Simulation summary

Formula; Symmetry; Functional; Remark; Result
In0.5625Al0.4375Sb/InAs0.75Sb0.25, pseudomorphic on In0.5Ga0.5Sb(001); -; HSE06 + SOC; a layer has next to no gap; "electron barrier from In0.5625Al0.4375Sb into InAs0.75Sb0.25 -1.138 eV; hole barrier from In0.5625Al0.4375Sb into InAs0.75Sb0.25 0.125 eV; theoretical energy gap of In0.5625Al0.4375Sb 0.900 eV; theoretical energy gap of InAs0.75Sb0.25 -0.112 eV"
Sc-Rh-Ga compound Sc4RhGa3; Pmm2; r2SCAN; -; "interband ε2 at 0.5 eV 86; interband ε2 at 0.75 eV 53; interband ε2 at 1 eV 29; interband ε2 at 1.25 eV 25; interband ε2 at 1.5 eV 22; interband ε2 at 2 eV 15"